{"compound": "SiGe3N4O2", "space_group": "P1", "method": "GGA-PBEsol", "volume of the unit cell [Å³]": 133.5, "number of atoms in the cell": 10}
{"compound": "Ba3Ga4O9", "space_group": "P-1", "method": "r²SCAN", "volume of the unit cell (Z = 2) [Å³]": 536.0}
{"compound": "Li2MgGa", "space_group": "Fm-3m", "method": "r²SCAN", "volume of the unit cell (16 atoms) [Å³]": 261.9}
{"compound": "Zr₅SnN₈", "space_group": "F4̄3m", "method": "GGA-PBEsol", "volume of the unit cell (56 atoms) [Å³]": 748.9}
{"compound": "Ag₂GeS₃", "space_group": "Cc", "method": "HSE", "volume of the unit cell [Å³]": 541.7, "number of formula units Z": 4, "volume per atom [Å³]": 22.57}
{"compound": "wurtzite ZnO", "method": "PBE+D3(BJ)", "volume of the unit cell [Å³]": 48.27, "number of formula units Z": 2}
{"compound": "B19 TiPd", "method": "HSE", "volume of the unit cell [Å³]": 61.45, "number of atoms in the cell": 4}
{"compound": "LaYO₃", "space_group": "P6̄m2", "method": "HSE", "volume of the unit cell (Z = 1) [Å³]": 102.3}
{"compound": "Mn₂Pt₂Cu₃", "space_group": "C2/m", "method": "r²SCAN", "volume of the unit cell [Å³]": 189.7, "number of atoms in the cell": 14}
{"compound": "La₄As₃S", "space_group": "Cmmm", "method": "r2SCAN+rVV10", "volume of the unit cell [Å³]": 454.2, "number of atoms in the cell": 16}
{"compound": "Hf₃PAs", "space_group": "Cmcm", "method": "SevenNet-l3i5 (machine-learned potential)", "remark": "doubtful: it relaxed to a cell whose proportions differ from the given one's by over 8%", "volume of the unit cell (Z = 4) [Å³]": 394.9}
{"compound": "As2S3", "space_group": "C2/m", "method": "PBE+D3(BJ)", "volume of the unit cell [Å³]": 409.5, "number of formula units Z": 4, "volume per atom [Å³]": 20.48}
{"compound": "NiAg₂Al₄", "space_group": "I4mm", "method": "GGA-PBEsol", "volume of the unit cell [Å³]": 209.5, "number of atoms in the cell": 14}
{"compound": "Mg2CdF6", "space_group": "R-3", "method": "r2SCAN+rVV10", "volume of the unit cell (hexagonal axes, 54 atoms) [Å³]": 633.4, "volume per atom [Å³]": 11.73}
{"compound": "MgZr₂SnO₆", "space_group": "P2₁/c", "method": "r2SCAN+rVV10", "volume of the unit cell [Å³]": 1046, "number of formula units Z": 8}
{"compound": "Hf₃Si₃N₈", "space_group": "Imm2", "method": "PET-OMat-S (machine-learned potential)", "volume of the unit cell [Å³]": 317.0, "number of atoms in the cell": 28, "volume per atom [Å³]": 11.32}